{"formula": "galena (PbS)", "sg": "No. 225", "experimental value": "Grüneisen parameter = 1.94 (derived from expansion, compressibility and heat capacity)", "xc": "DFT (LDA)", "remark": "doubtful", "Grüneisen coefficient at a temperature of 300 K": 2.149}